crystal; symmetry; functional; result
Pd7Al; Fm-3m; OFR2; unit cell volume (32 atoms) 462.3 Å³
CoWAs2; P63/mmc, No. 194; HSE06; unit-cell volume (8 atoms) 116.7 Å³
Ir3In4; R-3m, No. 166; HSE06; "unit cell volume (hexagonal axes) 387.3 Å³; number of formula units Z 3; volume per atom 18.44 Å³"
BaScCuSe3; P21/m, No. 11; HSE06; volume of the conventional unit cell (Z = 2) 301.7 Å³
KCr2F6; P-1, No. 2; r2SCAN+U; "cell volume V 267.5 Å³; number of atoms in the cell 18"
TiVW2N4; Amm2, No. 38; HSE06; "unit cell volume 151.1 Å³; number of formula units Z 2"
CrMnNi4Sn2; R-3m, No. 166; r2SCAN; "cell volume (hexagonal axes) 327.8 Å³; number of formula units Z 3; volume per atom 13.66 Å³"
Li2ClI; P3m1; PBEsol; "unit cell volume 102.6 Å³; number of formula units Z 1; volume per atom 25.66 Å³"
Ga2Se3; I41md, No. 109; SevenNet-l3i5 (machine-learned potential); volume of the unit cell (20 atoms) 587.0 Å³
Zr3Re10N20; Pmma; r2SCAN; "volume of the unit cell 759.7 Å³; number of formula units Z 2"
MgY2S3; P-3m1, No. 164; PBEsol; "cell volume V 117.2 Å³; number of formula units Z 1"
HgCl; I4/mmm; LDA; "conventional cell volume 200.3 Å³; number of atoms in the cell 8; volume per atom 25.04 Å³"
Ba2NiCu; Amm2, No. 38; PBEsol; volume of the unit cell (8 atoms) 230.4 Å³
perovskite CaSnO3; -; LDA; "unit-cell volume 239.4 Å³; number of formula units Z 4"
K4Au2Te; Cmmm, No. 65; r2SCAN; "unit cell volume 529.6 Å³; number of formula units Z 2; volume per atom 37.83 Å³"
CdI2-type MgCl2; -; PET-OMAD-S+D3(BJ) (machine-learned potential); unit cell volume (Z = 1) 62.81 Å³
Ba2Al2O5; C2/m; PET-OMAD-S (machine-learned potential); "conventional cell volume 252.3 Å³; number of atoms in the cell 18"
NaBa6Sc; P-6m2, No. 187; PET-MAD-S 1.6 (machine-learned potential); "unit-cell volume 415.9 Å³; number of formula units Z 1"
Sc8C4S2TeSe; Imm2, No. 44; PET-OMAD-S (machine-learned potential); "volume of the unit cell 506.2 Å³; number of atoms in the cell 32"
VNbO4; Cmm2; PBEsol; "unit cell volume 129.2 Å³; number of formula units Z 2"
LuTaO4; P2/c, No. 13; CHGNet 0.3.0 (machine-learned potential); "unit-cell volume 151.6 Å³; number of formula units Z 2"
Ti3C2Si; P63/mmc, No. 194; PBEsol; "cell volume V 141.0 Å³; number of atoms in the cell 12"
Mo2WN6; C222, No. 21; PBEsol; "cell volume V 371.5 Å³; number of formula units Z 2; volume per atom 20.64 Å³"
Mn3In2Cl8; C2/m, No. 12; r2SCAN+rVV10; "volume of the conventional unit cell 702.3 Å³; number of atoms in the cell 26"
TaNbO5; I4mm, No. 107; PET-MAD-S 1.6+D3(BJ) (machine-learned potential); "conventional cell volume 261.5 Å³; number of atoms in the cell 14"
BaHgS2; Pmc21, No. 26; SCAN; "conventional cell volume (Z = 4) 452.5 Å³; volume per atom 28.28 Å³"
In2SeS; P3m1, No. 156; LDA; "conventional cell volume 212.6 Å³; number of formula units Z 2"
TiNbGe4; F222, No. 22; PBE; unit cell volume (24 atoms) 391.1 Å³
LaMgGa; P-62m, No. 189; r2SCAN+rVV10; "volume of the unit cell 227.9 Å³; number of atoms in the cell 9"
CaErGa; Pnma, No. 62; r2SCAN; "unit cell volume 322.3 Å³; number of formula units Z 4"
Co3Pt4Cu; P4/mmm, No. 123; r2SCAN; "volume of the unit cell (Z = 1) 107.0 Å³; volume per atom 13.37 Å³"
BaAu2Se2; I4/mmm; PET-OMat-S (machine-learned potential); "unit cell volume 251.3 Å³; number of atoms in the cell 10"